First-principles data

[vdW-DF2] N3 Zr4 in Cmmm: unit cell volume (14 atoms) = 207.5 Å³
[HSE06] Cs4BaSr3Bi4 in I-42m: volume of the conventional unit cell = 1248 Å³, number of formula units Z = 2, volume per atom = 52.01 Å³
[r2SCAN] ordered InP0.5As0.5 in P-4m2: unit cell volume = 108.3 Å³, number of atoms in the cell = 4, volume per atom = 27.07 Å³
[SOGGA11] Mg3 O8 V2 in R-3m: cell volume V (hexagonal axes, 39 atoms) = 452.8 Å³, volume per atom = 11.61 Å³
[PBEsol] Co5 Ga6 Mn1 in Immm: conventional cell volume (Z = 2) = 278.3 Å³, volume per atom = 11.60 Å³
[r2SCAN] Hg1 S3 Te1 in P-1: cell volume (Z = 2) = 263.3 Å³
[PBEsol] Al1 As3 Ga4 N1 P1 in Cm: cell volume (Z = 2) = 389.2 Å³
[TM] In1 Lu1 Zn2 in Fm-3m: cell volume V (16 atoms) = 298.8 Å³
[r2SCAN] Al2 Cu2 O5 in R-3m: cell volume (hexagonal axes, 27 atoms) = 273.5 Å³
[PBE] AgAlSn2O6 in P4/mmm: conventional cell volume (Z = 1) = 128.2 Å³
[r2SCAN] C2 N4 Rb1 Y1 in Pbcn: unit-cell volume (32 atoms) = 542.1 Å³
[r2SCAN] C1 N1 Ru1 Ti1 in P3m1: unit cell volume = 40.38 Å³, number of atoms in the cell = 4
[PBEsol+D3] Ca1 Cd1 O1 Se1 in P63mc: unit cell volume (8 atoms) = 162.8 Å³
[rev-vdW-DF2] S2 Sn1 in P21/c: volume of the conventional unit cell (12 atoms) = 324.7 Å³, volume per atom = 27.06 Å³
[HSE06] O30 Ti7 W6 in P3: unit cell volume (43 atoms) = 532.6 Å³, volume per atom = 12.39 Å³
[r2SCAN+rVV10] Ba3VSe5 in I4/mcm: unit-cell volume = 1081 Å³, number of formula units Z = 4
[MS0] Ba1 Mg1 Mo1 O6 Sr1 in F-43m: unit-cell volume (Z = 4) = 514.7 Å³, volume per atom = 12.87 Å³
[PET-MAD-S 1.6 (machine-learned potential)] Ta3ZrNb2Sn2 in Pmm2: cell volume V = 153.3 Å³, number of atoms in the cell = 8, volume per atom = 19.16 Å³
[PET-OMat-S (machine-learned potential)] B3 N2 P1 in I-4m2: cell volume (Z = 2) = 92.29 Å³
[PET-MAD-S 1.6 (machine-learned potential)] Ag1 Li1 in P-6m2: unit cell volume (Z = 1) = 32.06 Å³
[MACE-MPA-0 (machine-learned potential)] CeCu2Si2 in I4/mmm: cell volume (Z = 2) = 165.1 Å³
[Stillinger-Weber (force field)] Hg3 S1 Se2 in P3m1: volume of the unit cell (Z = 2) = 324.9 Å³
[SevenNet-l3i5 (machine-learned potential)] Zr2NbCN2 in I4mm: unit cell volume (Z = 2) = 145.7 Å³
[LDA] Mg1 Pb4 S4 Se1 in Imm2: unit cell volume (Z = 2) = 490.5 Å³